First-principles data

BaCuBiAs [I4/mmm] / r2SCAN+rVV10 / total spin moment 0.00 μB/formula unit
SrAu₂In₂ [P4/nmm] / r²SCAN / net magnetic moment 0.00 μB per formula unit